Compound	Symmetry	Theory	Formation energy [eV/atom]
Sr<sub>2</sub>NiPd<sub>6</sub>	#166	r2SCAN meta-GGA	-0.4